Simulation summary

formula  theory  shortest distance across [Å]  interface dipole [eV]
Pm-3m HfIr3(110) on Fd-3m La2Hf2O7(110)  r²SCAN+rVV10  2.01  1.11